Calculated properties

compound & space group & functional & remark & result \\
\hline
monoclinic CsBiTeS & P21/c & r2SCAN+rVV10 & - & magnetic moment 0.00 μB per formula unit \\
cubic La3Sb & Pm-3m & PBE & - & total magnetic moment per formula unit 0.00 μB \\
triclinic LiFeMo2O8 & P-1 & r2SCAN+U & - & magnetic moment per formula unit 0.00 μB \\
rhombohedral CsPrS2 & R-3m & PBEsol+U & doubtful: the smearing may have much effect on the result; other calculations of this phase find no net moment & magnetic moment 1.97 μB/formula unit \\
L21 Cu2MnAl & - & r2SCAN & - & net moment 3.78 μB per formula unit \\
tetragonal SrMnSi & P4/nmm & PBEsol+SOC & other calculations of this phase find no net moment & net moment 2.04 μB/formula unit \\
triclinic Pr3AgO6 & P-1 & r2SCAN & 4f moments left out & total spin moment 0.00 μB per formula unit \\
monoclinic K2Ta3Cl9 & C2/m & r2SCAN+rVV10 & - & magnetic moment 0.00 μB per formula unit \\